First-principles data

Q: What does HSE06 give for B3FN2O (Pmmn, No. 59)?
A: The computed direct band gap is 6.51 eV.

Q: What does r2SCAN+rVV10 give for I2NpS2 (C2/m, No. 12)?
A: The computed direct band gap is 0.95 eV and the computed electronic band gap E_g with SOC included is 0.79 eV.